We ran BEEF-vdW on vanadium ditelluride (VTe$_2$) [P$\bar{3}$m1] (on the lattice of SnTe2) and found that its lowest zone-center optical phonon frequency (negative if imaginary) is 61.89 1/cm.
When CaAlGa$_3$O$_7$ [P1] (+2% uniaxial strain along [010]) is calculated with hybrid DFT (HSE06), the lowest zone-center optical phonon frequency (negative if imaginary) is 89.80 1/cm.
When orthorhombic zinc silicon nitride is calculated with DFT (PBEsol), the lowest zone-center optical phonon frequency (negative if imaginary) is 141.2 1/cm, the relative permittivity ε$_r$ (electronic contribution, averaged over directions) is 5.200 and the isotropically averaged refractive index n(λ → ∞) is 2.280. Experimentally, ZnSiN2 (Pna21) has a refractive index of 2.205 (film, at 676.4 nm, along c, TE max guided mode, assumed to be n_z).
When L12 ZrRh$_3$ is calculated with hybrid DFT (HSE06), the lowest zone-center optical phonon frequency (negative if imaginary) is 163.4 1/cm.